DFT results

| formula | space group | method | result |
|---|---|---|---|
| chalcopyrite ZnSnP2 | I-42d | LDA | unit cell volume 348.6 Å³; number of atoms in the cell 16; volume per atom 21.79 Å³ |
| Ag₂ZnF₄ | Aem2, No. 39 | PET-MAD-S 1.6 (machine-learned potential) | volume of the unit cell 439.8 Å³; number of formula units Z 4 |
| CsCl-type RuV | - | PBE | conventional cell volume (Z = 1) 27.09 Å³ |
| Ba2MnOs4Si4 | Cmcm | PBE | unit-cell volume (44 atoms) 866.8 Å³ |
| SeICl | P1, No. 1 | r2SCAN+D3(BJ) | unit-cell volume (Z = 2) 219.5 Å³; volume per atom 36.58 Å³ |
| ZrSiSe (zirconium silicon selenide) | P4/nmm, No. 129 | r2SCAN | cell volume (Z = 2) 112.7 Å³; volume per atom 18.79 Å³ |
| Pd3Ag2S | P4132 | r2SCAN | cell volume V 387.0 Å³; number of formula units Z 4 |
| Y₄Sb₃Te | Pmmm, No. 47 | r2SCAN+rVV10 | volume of the conventional unit cell 235.1 Å³; number of formula units Z 1; volume per atom 29.39 Å³ |
| Na3TiV3O8 | C2/m | r2SCAN+U | unit-cell volume 335.4 Å³; number of formula units Z 2; volume per atom 11.18 Å³ |
| Ni₄AgPdSn₈ | C2/m, No. 12 | HISS | cell volume V (28 atoms) 533.1 Å³ |
| HfTi2 | P6/mmm | PBEsol | unit cell volume 54.83 Å³; number of atoms in the cell 3 |
| Sr₂La₆Cu₃IrO₁₆ | C2/m, No. 12 | r2SCAN+U | volume of the conventional unit cell (Z = 2) 771.1 Å³ |